Computed values

- zinc blende ZnTe: r²SCAN unit-cell volume (8 atoms) 228.4 Å³